Simulation summary

When monoclinic BeBaAs$_{2}$ [P2$_{1}$/m] is calculated with DFT-PBE, the conventional cell volume is 186.5 Å³ and the number of atoms in the cell is 8. When monoclinic SnMnI$_{4}$ [C2/m] is calculated with r2SCAN+U+rVV10, the cell volume V (12 atoms) is 451.1 Å³ and the volume per atom is 37.59 Å³. When orthorhombic AlAu$_{6}$Sc$_{5}$ [Immm] is calculated with DFT (r2SCAN), the unit cell volume (Z = 2) is 449.5 Å³. We ran DFT-PBEsol on cubic Al$_{20}$Ga$_{4}$Fe$_{7}$ [Pm-3] and found that its conventional cell volume is 431.8 Å³ and its number of formula units Z is 1.